DFT results

monoclinic Cu2SSe3SiZn [Cm], at 300 K by r2SCAN meta-GGA => lattice heat conductivity 5.3 W/(m·K), isotopically pure lattice thermal conductivity 5.3 W/(m·K), κ_ph with boundary scattering for 100 nm grains 2.2 W/(m·K), thermal diffusivity due to phonons 2.8 mm²/s, C_V per unit volume 1.88 MJ/(m³ K), anharmonic linewidth/frequency (heat-capacity-weighted, %) 2.4
rhombohedral BiNi2O6Y [R3], at 600 K by r²SCAN+U => phonon thermal conductivity along the a axis 3.9 W/(m·K), b-axis lattice thermal conductivity 3.9 W/(m·K), phonon thermal conductivity parallel to c 3.9 W/(m·K)
monoclinic CaSe6Sr5 [C2/m], at 600 K by r²SCAN+rVV10 => lattice heat conductivity 4.1 W/(m·K), isotopically pure lattice thermal conductivity 4.2 W/(m·K), κ_ph with boundary scattering for 100 nm grains 3.1 W/(m·K), thermal diffusivity due to phonons 3.0 mm²/s, C_V per unit volume 1.39 MJ/(m³ K), anharmonic linewidth/frequency (heat-capacity-weighted, %) 2.0
tetragonal AgCu2SbSe4 [I-42m], at 300 K by r2SCAN meta-GGA => phonon thermal conductivity along the a axis 1.3 W/(m·K), b-axis lattice thermal conductivity 1.3 W/(m·K), phonon thermal conductivity parallel to c 1.0 W/(m·K)
rhombohedral CaSe3Sn [R-3], at 600 K by r²SCAN+rVV10 => phonon thermal conductivity along the a axis 1.3 W/(m·K), b-axis lattice thermal conductivity 1.3 W/(m·K), phonon thermal conductivity parallel to c 1.2 W/(m·K)
Sr3TeSe2 [P-3m1], at 300 K by r²SCAN+rVV10 => phonon thermal conductivity along the a axis 8.0 W/(m·K), b-axis lattice thermal conductivity 8.0 W/(m·K), phonon thermal conductivity parallel to c 8.3 W/(m·K)
hexagonal MoSSe [P-6m2], at 300 K by r²SCAN+rVV10 => lattice heat conductivity 46 W/(m·K), isotopically pure lattice thermal conductivity 53 W/(m·K), κ_ph with boundary scattering for 100 nm grains 20 W/(m·K), thermal diffusivity due to phonons 25 mm²/s, C_V per unit volume 1.89 MJ/(m³ K), anharmonic linewidth/frequency (heat-capacity-weighted, %) 0.25
Ca2VO3 [P-3m1], at 300 K by r²SCAN+U => phonon thermal conductivity along the a axis 27 W/(m·K), b-axis lattice thermal conductivity 27 W/(m·K), phonon thermal conductivity parallel to c 24 W/(m·K)
monoclinic Ce4N2Se3 [C2/c], at 300 K by r2SCAN meta-GGA => phonon thermal conductivity along the a axis 2.2 W/(m·K), b-axis lattice thermal conductivity 2.4 W/(m·K), phonon thermal conductivity parallel to c 2.2 W/(m·K)
tetragonal AsCuGa2Se2 [I-4m2], at 300 K by r2SCAN meta-GGA => lattice heat conductivity 9.6 W/(m·K), isotopically pure lattice thermal conductivity 9.7 W/(m·K), κ_ph with boundary scattering for 100 nm grains 4.4 W/(m·K), thermal diffusivity due to phonons 5.4 mm²/s, C_V per unit volume 1.76 MJ/(m³ K), anharmonic linewidth/frequency (heat-capacity-weighted, %) 1.5
monoclinic MnS3Zr [P2_1/m], at 300 K by r2SCAN meta-GGA => lattice heat conductivity 3.9 W/(m·K), isotopically pure lattice thermal conductivity 4.0 W/(m·K), κ_ph with boundary scattering for 100 nm grains 2.8 W/(m·K), thermal diffusivity due to phonons 2.0 mm²/s, C_V per unit volume 2.00 MJ/(m³ K), anharmonic linewidth/frequency (heat-capacity-weighted, %) 2.2
Ca2TeO5 [C2/c], at 600 K by r2SCAN meta-GGA => phonon thermal conductivity along the a axis 2.3 W/(m·K), b-axis lattice thermal conductivity 2.3 W/(m·K), phonon thermal conductivity parallel to c 3.1 W/(m·K)
melilite-type Be2Nd2O7Si, at 300 K by r2SCAN meta-GGA => lattice heat conductivity 8.7 W/(m·K), isotopically pure lattice thermal conductivity 8.9 W/(m·K), κ_ph with boundary scattering for 100 nm grains 4.8 W/(m·K), thermal diffusivity due to phonons 3.6 mm²/s, C_V per unit volume 2.44 MJ/(m³ K), anharmonic linewidth/frequency (heat-capacity-weighted, %) 1.6
α-Br2Sr, at 300 K by r²SCAN+rVV10 => phonon thermal conductivity along the a axis 0.63 W/(m·K), b-axis lattice thermal conductivity 0.63 W/(m·K), phonon thermal conductivity parallel to c 0.51 W/(m·K)
tetragonal BeTe2Zn [I-42d], at 600 K by r²SCAN+rVV10 => phonon thermal conductivity along the a axis 7.5 W/(m·K), b-axis lattice thermal conductivity 7.5 W/(m·K), phonon thermal conductivity parallel to c 7.0 W/(m·K)
Li3LaAs2 [P-3m1], at 300 K by r2SCAN meta-GGA => lattice heat conductivity 3.4 W/(m·K), isotopically pure lattice thermal conductivity 3.5 W/(m·K), κ_ph with boundary scattering for 100 nm grains 2.6 W/(m·K), thermal diffusivity due to phonons 1.8 mm²/s, C_V per unit volume 1.92 MJ/(m³ K), anharmonic linewidth/frequency (heat-capacity-weighted, %) 2.9